First-principles data

Ba2SiN2 (Cmce), at 300 K by r2SCAN => cutoff frequency for 50% of the phonon heat transport in 100 nm grains 48 cm-1, cutoff frequency for 90% of the phonon heat transport in 100 nm grains 223 cm-1
bismuth cuprate (#108), at T = 600 K by r2SCAN => cutoff frequency for 50% of the phonon heat transport in 100 nm grains 44 cm-1, cutoff frequency for 90% of the phonon heat transport in 100 nm grains 266 cm-1
alpha-sodium vanadium trioxide, at T = 300 K by r2SCAN => cutoff frequency for 50% of the phonon heat transport in 100 nm grains 116 cm-1, cutoff frequency for 90% of the phonon heat transport in 100 nm grains 796 cm-1
MnP4 (Cc), at 600 K by r2SCAN => cutoff frequency for 50% of the phonon heat transport in 100 nm grains 149 cm-1, cutoff frequency for 90% of the phonon heat transport in 100 nm grains 265 cm-1
SrGeS2 (Pm), at 300 K by r2SCAN => cutoff frequency for 50% of the phonon heat transport in 100 nm grains 66 cm-1, cutoff frequency for 90% of the phonon heat transport in 100 nm grains 158 cm-1
CoSr2TeO6 (#14), at T = 600 K by r2SCAN+U => cutoff frequency for 50% of the phonon heat transport in 100 nm grains 69 cm-1, cutoff frequency for 90% of the phonon heat transport in 100 nm grains 589 cm-1
AuCoO2 (#194), at T = 600 K by r2SCAN+U => cutoff frequency for 50% of the phonon heat transport in 100 nm grains 189 cm-1, cutoff frequency for 90% of the phonon heat transport in 100 nm grains 342 cm-1
alpha-pentalithium gallate, at T = 600 K by r2SCAN => cutoff frequency for 50% of the phonon heat transport in 100 nm grains 74 cm-1, cutoff frequency for 90% of the phonon heat transport in 100 nm grains 139 cm-1
In6Ba11O3 (#140), at T = 300 K by r2SCAN => cutoff frequency for 50% of the phonon heat transport in 100 nm grains 28 cm-1, cutoff frequency for 90% of the phonon heat transport in 100 nm grains 179 cm-1
MnZnMg2O4 (#121), at T = 300 K by r2SCAN+U => cutoff frequency for 50% of the phonon heat transport in 100 nm grains 122 cm-1, cutoff frequency for 90% of the phonon heat transport in 100 nm grains 256 cm-1
monoclinic lanthanum orthovanadate, at T = 300 K by r2SCAN => cutoff frequency for 50% of the phonon heat transport in 100 nm grains 61 cm-1, cutoff frequency for 90% of the phonon heat transport in 100 nm grains 350 cm-1
magnesium germanium diphosphide (#115), at T = 600 K by r2SCAN => cutoff frequency for 50% of the phonon heat transport in 100 nm grains 93 cm-1, cutoff frequency for 90% of the phonon heat transport in 100 nm grains 176 cm-1
IrS4 (#14), at T = 300 K by r2SCAN+rVV10 => cutoff frequency for 50% of the phonon heat transport in 100 nm grains 62 cm-1, cutoff frequency for 90% of the phonon heat transport in 100 nm grains 124 cm-1
LiPdAlF6 (P-31c), at 300 K by r2SCAN => cutoff frequency for 50% of the phonon heat transport in 100 nm grains 79 cm-1, cutoff frequency for 90% of the phonon heat transport in 100 nm grains 152 cm-1
Ru3YbBa4O12 (#8), at T = 300 K by r2SCAN => cutoff frequency for 50% of the phonon heat transport in 100 nm grains 58 cm-1, cutoff frequency for 90% of the phonon heat transport in 100 nm grains 195 cm-1
Cu2MgSiSe2S2 (C2), at 300 K by r2SCAN => cutoff frequency for 50% of the phonon heat transport in 100 nm grains 45 cm-1, cutoff frequency for 90% of the phonon heat transport in 100 nm grains 107 cm-1
InCd2CuS4 (#121), at T = 300 K by r2SCAN => cutoff frequency for 50% of the phonon heat transport in 100 nm grains 43 cm-1, cutoff frequency for 90% of the phonon heat transport in 100 nm grains 91 cm-1
ZnCdS2 (#122), at T = 300 K by r2SCAN => cutoff frequency for 50% of the phonon heat transport in 100 nm grains 50 cm-1, cutoff frequency for 90% of the phonon heat transport in 100 nm grains 121 cm-1
Cr3KSe3 (#176), at T = 600 K by r2SCAN => cutoff frequency for 50% of the phonon heat transport in 100 nm grains 56 cm-1, cutoff frequency for 90% of the phonon heat transport in 100 nm grains 172 cm-1
CsRb3Se2 (Pmc21), at 300 K by r2SCAN+rVV10 => cutoff frequency for 50% of the phonon heat transport in 100 nm grains 29 cm-1, cutoff frequency for 90% of the phonon heat transport in 100 nm grains 88 cm-1
Ca5Sb3F (I4/mcm), at 600 K by r2SCAN+rVV10 => cutoff frequency for 50% of the phonon heat transport in 100 nm grains 48 cm-1, cutoff frequency for 90% of the phonon heat transport in 100 nm grains 166 cm-1
CsBa2Br5 (P21/c), at 300 K by r2SCAN+rVV10 => cutoff frequency for 50% of the phonon heat transport in 100 nm grains 23 cm-1, cutoff frequency for 90% of the phonon heat transport in 100 nm grains 79 cm-1
KErW (#15), at T = 600 K by r2SCAN => cutoff frequency for 50% of the phonon heat transport in 100 nm grains 64 cm-1, cutoff frequency for 90% of the phonon heat transport in 100 nm grains 627 cm-1
BeCu2SiS4 (#121), at T = 600 K by r2SCAN => cutoff frequency for 50% of the phonon heat transport in 100 nm grains 70 cm-1, cutoff frequency for 90% of the phonon heat transport in 100 nm grains 181 cm-1